Computed values

Ti₂BaNa₂Si₄O₁₄ (Ima2) / r²SCAN / computed non-polar reference's band gap: 3.06 eV
delafossite CuYO₂ (R-3m), interstitial hydrogen / HSE06 / transition level above valence band (+1/0): 1.79 eV / transition level below conduction band (+1/0): 2.12 eV / transition level above valence band (0/-1): 2.08 eV / transition level below conduction band (0/-1): 1.83 eV
Pt₂ScLa₂ (P4/mbm) / r²SCAN / resistivity times mean free path along worst axis: 19.7 ×10⁻¹⁶ Ω m² / spin polarisation of current: -1 %
SnMnTl₂Cl₆ (R-3) / HISS (remark: not the ground state) / electron effective mass: 0.59 m_e
PdCoMn₂ (P4/mmm) / r²SCAN / electrons per atom (filled shells, Mn 3d): 5.6 / band centre from the Fermi level (filled shells, Mn 3d): -2.20 eV / electrons per atom (filled shells, Co 3d): 7.9 / band centre from the Fermi level (filled shells, Co 3d): -1.58 eV / electrons per atom (filled shells, Pd 4d): 9.4 / band centre from the Fermi level (filled shells, Pd 4d): -3.29 eV
MgCa₃N (Pm-3m) / HSE06 / volume: 25.1 Å³/atom
YbSrCs₂As₂ (P-4m2) / r²SCAN+rVV10 / mean Bader charge (Cs): 0.67 e / mean Bader charge (Sr): 1.33 e / mean Bader charge (Yb): 1.29 e / mean Bader charge (As): -1.98 e
Cu₆CaAs₂ (P4/mmm) / r²SCAN / quadrupole coupling size (As): 114 MHz / highest NQR line (As): 57.2 MHz
GaZn₆Au₆ (P6/mmm) / r²SCAN / plasma frequency: 6.21 eV / rms Fermi velocity: 9.69 ×10⁵ m/s / resistivity times mean free path: 14.0 ×10⁻¹⁶ Ω m² / lowest plasma frequency: 6.20 eV / highest plasma frequency: 6.22 eV / resistivity times mean free path along best axis: 13.5 ×10⁻¹⁶ Ω m²
AlRh₅Ti₂ (Pbam) / r²SCAN / permittivity at 633 nm (ε1): 17 / permittivity at 633 nm (ε2): 34
AsSeS (P21), electrons / HSE06 + SOC / Seebeck coefficient at 900 K (doping 1e+18 per cm³): -720 μV/K / Seebeck coefficient at 900 K (doping 1e+19 per cm³): -522 μV/K / Seebeck coefficient at 900 K (doping 1e+20 per cm³): -325 μV/K / Seebeck coefficient at 900 K (doping 1e+21 per cm³): -140 μV/K
a-La₂O₃-HfO₂-Al₂O₃ (33.3 mol% HfO₂ and 15.8 mol% Al₂O₃, balance La₂O₃) / r²SCAN with HSE06's shift (remark: a learned potential made the glass) / computed Tauc gap: 5.443 eV / refractive index at 633 nm: 2.006